amorphous Hf61Zr21La18 oxide was studied in r2SCAN+rVV10 (remark: a learned potential made the glass), where its density equals 7.992 g/cc, its modulus of elasticity equals 122.952 GPa, its average cation CN equals 6.549, its avg. bond length equals 2.193 Å and its formation energy equals -3.723 eV per atom. InScY4Sb6 (Cm) was studied in MACE-MPA-0 (machine-learned potential), where its wavenumber of the lowest-lying optical phonon at the Brillouin zone centre (negative if imaginary) equals 28.08 cm^-1. Within r2SCAN, Pb₂ZnSe₂Te (P3̄m1) (constrained to the Pb₂CdSe₂Te lattice) is found to have a wavenumber of the lowest-lying optical phonon at the Brillouin zone centre (negative if imaginary) of -72.73 cm^-1. Ti₁₂Ga₃Sb (Pmmm) was studied in r2SCAN, where its largest on-site spin moment (sphere-integrated) equals 0.73 μB. Within r2SCAN with HSE06 band edges, Mn_Zr in scheelite-type ZrSiO₄ is found to have a transition level ε(1+/2+) measured from the VBM of 0.54 eV, a transition level ε(1+/2+) measured down from the CBM of 5.44 eV, a transition level ε(0/1+) measured from the VBM of 0.85 eV, a donor ionization energy (0/1+) of 5.13 eV, an acceptor ionization energy (1-/0) of 1.78 eV and a transition level ε(1-/0) measured down from the CBM of 4.20 eV. Sr₃Ca₁₂Mg (P4/mmm) was studied in r2SCAN, where its modulus of rigidity (G) equals 7.6 GPa, its modulus of elasticity equals 19.7 GPa, its Poisson's ratio σ equals 0.30, its density equals 1.82 g/cc, its modulus of hydrostatic compression equals 16.8 GPa and its elastic anisotropy (universal index) equals 4.4. Within r2SCAN+U+rVV10, RbBa₂Cr₂Cl₁₁ (I4/mmm) is found to have a Cl 3p PDOS per atom integrated over occupied states of 5.6 and a Cl 3p-band center vs. VBM (occupied states) of -1.66 eV. Al6As5Sb (Pmm2) (on the lattice of Ga6As5Sb) was studied in HSE06, where its calculated VBM–CBM gap equals 1.5 eV. C8H18N2Te4 (C2/m) (at 2 GPa) was studied in r2SCAN+D3(BJ), where its electron effective mass m* equals 1.21 m0. Within HSE06, Li₂CdMnF₆ (R3) is found to have a size of the largest magnetic moment inside any manganese atomic sphere of 4.25 μB. Within r2SCAN, BaAuZn2Sn (I4mm) is found to have a modulus of rigidity (G) of 25.5 GPa, a modulus of elasticity of 66.9 GPa, a Poisson's ratio σ of 0.31, a density of 8.04 g/cc, a modulus of hydrostatic compression of 59.1 GPa and an elastic anisotropy (universal index) of 0.56. Within r2SCAN, MgZr₃Fe₈ (R3m) is found to have an average Mg Bader charge of 1.55 e, an average Zr Bader charge of 1.31 e and an average Fe Bader charge of -0.69 e. Within r2SCAN, Ca₄Zn₃Sn (R3̄m) is found to have an ε2 at 3 eV excluding the intraband (Drude) term of 7.4 and an ε2 at 5 eV excluding the intraband (Drude) term of 3.8. Within r2SCAN, BaSr₂Pt₉ (R3̄m) is found to have a CIELAB lightness L* of 82, a redness (a*) of -2, a b* value of 5 and a chroma in the CIE L*a*b* colour space of 6. C23H14Br2O (P-1) was studied in r2SCAN, where its r²SCAN energy gap without spin-orbit interaction equals 2.60 eV. Ta₃Nb₅Au₂ (Amm2) was studied in PET-OMat-S (machine-learned potential), where its bulk modulus equals 171 GPa. Within HSE06, C₂₆H₂₆S₂ (P1̄) is found to have a calculated direct gap Eg^dir of 3.12 eV and a calculated band gap including spin-orbit coupling of 3.12 eV. ScZr₂Ru₃ (P3̄m1) was studied in r2SCAN, where its density of states at the Fermi level equals 0.28 per eV per atom. Within r2SCAN, K3Na2OsO6 (C2/m) is found to have a convex hull distance ΔE_hull of 8 meV/atom, an E_coh of 4.06 eV per atom, a density of 4.36 g/cc and a ΔHf (incl. SOC) of -1.570 eV per atom. Within HSE06+SOC, holes in Sr3Ga2N4 (C2/c) is found to have a (S²σ/τ)_max at room temperature of 6.5 ×10¹⁰ W/(m K² s), a (S²σ/τ)_max at T = 600 K of 16 ×10¹⁰ W/(m K² s) and a (S²σ/τ)_max at T = 900 K of 26 ×10¹⁰ W/(m K² s). Within r2SCAN, LaFeO₃ (P4/mbm) is found to have a density of 6.683 g/cc, an average nearest-neighbor distance of 2.092 Å, a cell parameter a of 5.513 Å, a cell parameter along the c axis of 3.970 Å and a mean bond length between the Fe site and its 6 nearest neighbours of 1.991 Å. When LaFeO3 (orthorhombic perovskite, Pbnm, Pnma) is measured, the density is 6.705 g/cm³ (powder, XRD Rietveld refinement). Ta₃Mo₇ (C2/m) was studied in r2SCAN, where its second-order elastic constant C46 equals 18.7 GPa. HfAuIn (F4̄3m) was studied in r2SCAN, where its shortest Au–In bond length equals 2.78 Å and its shortest Hf–Au bond length equals 2.78 Å. Within r2SCAN, beta-NaGaO₂ is found to have a frequency of the strongest IR mode of 660 cm^-1, an intensity of the strongest IR band of 283 km/mol, a total infrared intensity of 1781 km/mol and a largest ωLO among the polar modes of 768 cm^-1.